Simulation summary

rhombohedral Mg₂BeZnS₄ (R3m) | GGA-PBEsol | density 2.674 g/cm³ | mean distance to the nearest neighbour 2.278 Å | lattice constant a 3.784 Å | lattice constant c 75.49 Å | mean distance from the Zn site to its 4 nearest neighbours 2.319 Å
monoclinic MgNi₃P₂ (C2/m) | r²SCAN | permittivity at 633 nm (ε1) -0.56 | permittivity at 633 nm (ε2) 17
tetragonal Mg₄PdAl (I422) | r²SCAN | width of hyperbolic range 0.00 eV | mean interband ε2 from 800 to 2500 nm 58
trigonal NbVW (P3̄m1) | LDA | density of states within about 0.4 eV of the Fermi level 1.116 states/eV per atom
YWC2 (Pnma), (110) surface, 4.3 Å film | HSE | calculated band gap 0.0 eV
tetragonal Ca₃Ga₂Sn₂SiO₁₂ (I4₁/acd) | r²SCAN | highest phonon frequency 941 cm-1 | highest longitudinal phonon frequency at gamma 941 cm-1 | mean phonon frequency 390 cm-1 | Debye temperature of the mean phonon frequency 747 K | widest phonon gap 108 cm-1 | zero point energy 72.5 meV/atom
tetragonal Ba₃Mg₂ (P4/mmm) | r²SCAN | plasma frequency 2.78 eV | rms Fermi velocity 4.04 ×10⁵ m/s | resistivity times mean free path 27.4 ×10⁻¹⁶ Ω m² | lowest plasma frequency 1.96 eV | highest plasma frequency 3.12 eV | resistivity times mean free path along best axis 21.4 ×10⁻¹⁶ Ω m²
B33 NiTi (Cmcm), (001) biaxial strain, ε = -1.5% | r²SCAN | lowest optical phonon at the zone centre (negative if imaginary) 159.2 cm⁻¹
Cu(111) deposited on antifluorite-type Na₂O(110) | r2SCAN+rVV10 (remark: this method failed a lab check: a work of adhesion's change between two substrates) | work of separation 1.05 J/m² | work of adhesion (at most twice the metal's surface energy) 1.05 J/m² | contact angle 116 degrees
Mg3HgBr8 (R-3m) | r2SCAN+rVV10 shifted to the HSE06 gap | refractive index at long wavelengths 1.93 | electronic permittivity 3.73 | refractive index at 589 nm 1.98 | birefringence at long wavelengths 0.047 | birefringence at 589 nm 0.056 | Abbe number 22
RbVTe3 (C2221), on the lattice of CsVTe3 | r²SCAN (remark: without LO-TO splitting) | highest zone-center phonon 298 cm⁻¹
Ba5TeS4 (C2/m), at 300 K | r2SCAN+rVV10 | lattice thermal conductivity (a) 2.8 W/(m K) | lattice thermal conductivity (b) 3.3 W/(m K) | lattice thermal conductivity (c) 3.0 W/(m K)
monoclinic Ba(SCN)Cl (P2₁/m), electrons | HSE06 + spin-orbit coupling | highest power factor over relaxation time (300 K) 12 ×10¹⁰ W/(m K² s)
monoclinic Li₃TaO₄ (C2/m), absolute temperature 300 K | r²SCAN | lattice thermal conductivity within one 100 nm grain (a) 2.4 W/(m K) | lattice thermal conductivity within one 100 nm grain (b) 9.4 W/(m K) | lattice thermal conductivity within one 100 nm grain (c) 3.2 W/(m K)
rhombohedral Cd₂Ti₄N₃ (R3̄m) | r²SCAN | magnetic moment 0.0 μB per atom
cubic Cu₃FeSe₄ (P4̄3m) | r²SCAN | log moment slope with log volume 0.05 | hydrostatic bulk modulus 33.5 GPa
monoclinic Cs₂ThI₂Br₄ (C2/m) | r2SCAN+D4 | static dielectric constant 7
schneiderhöhnite (Fe₄As₅O₁₃) | GGA-PBEsol (remark: not the ground state; doubtful: the cell isn't fully relaxed) | largest spin moment on one atom 3.817 μB
chalcopyrite MgSiAs₂ (110) surface (I4̄2d) | r2SCAN+rVV10 | surface energy 0.8 J/m²
orthorhombic Y₂MnN₃ (Immm) | r²SCAN | gap slope with pressure -15.9 meV/GPa | calculated gap slope with log volume 2.70 eV | calculated least direct gap slope with log volume 2.35 eV | log moment slope with log volume 0.53 | hydrostatic bulk modulus 170 GPa
monoclinic BaSbAs (010) surface (P2₁/m), 10.7 Å slab | r²SCAN | surface energy 0.5 J/m²
perovskite CaNbO₃ | r²SCAN | compliances at 0 K (S11) 5.64 1/TPa | compliances at 0 K (S22) 3.59 1/TPa | compliances at 0 K (S33) 5.76 1/TPa | compliances at 0 K (S12) -0.99 1/TPa | compliances at 0 K (S13) -2.94 1/TPa | compliances at 0 K (S23) -0.72 1/TPa
orthorhombic Sc₂S₃ (010) surface (Fddd), 7.7 Å slab | r²SCAN | surface ionization energy 5.7 eV
monoclinic ZrO₂ (P2₁/c), Ge–N complex (Ge_Zr–N_O) | r²SCAN | binding energy (positive if they attract) (Ge_Zr(0) + N_O(+4) → Ge_Zr–N_O(+4)) 1.55 eV | binding energy (positive if they attract) (Ge_Zr(0) + N_O(+1) → Ge_Zr–N_O(+1)) 1.30 eV | binding energy (positive if they attract) (Ge_Zr(0) + N_O(-1) → Ge_Zr–N_O(-1)) 0.37 eV | binding energy (positive if they attract) (Ge_Zr(-2) + N_O(-1) → Ge_Zr–N_O(-3)) -0.57 eV
monoclinic Co₂SnGe (P2₁/c) | r²SCAN | shear modulus 64.8 GPa | Young's modulus 169 GPa | Poisson ratio 0.31 | density 8.81 g/cm³ | hydrostatic bulk modulus 138 GPa | universal anisotropy index 1.2
TiRh6In5 (Cmmm) | r²SCAN | mean Bader charge (Ti) 1.54 e | mean Bader charge (Rh) -0.79 e | mean Bader charge (In) 0.63 e
Sr3Cu2Sc2O5S2 (I4/mmm), (103) surface, ending in Sr over CuO (out of CuScO2) and S, from the bulk band edges | r²SCAN | surface electron affinity 0.6 eV
InSb(110) on Mg₂SiO₄(010) | r2SCAN+rVV10 | work of separation 0.82 J/m² | shortest distance across 2.12 Å | interface dipole 0.41 eV
tetragonal Tl₄Zn₃F₁₀ (I4/mmm) | r²SCAN | electron mass (in the ab plane) 0.56 m_e | electron mass (along c) 2.6 m_e
tetragonal Nb₄ZnGe (P4/mcc) | r²SCAN | formation energy -0.2 eV per atom
MoSi2N4 on HfSeS | r2SCAN+rVV10 with HSE06 band edges (remark: this method failed a lab check: barrier for holes) | hole barrier from the lower sheet into the upper -0.191 eV
triclinic La₃NpO₇ (P1̄) | r²SCAN | magnetisation 0.13 T